bismuth silicon oxide (I23)
functional: r2SCAN with HSE06 band edges
n-type Fermi-level limit below the conduction band edge: 0.76 eV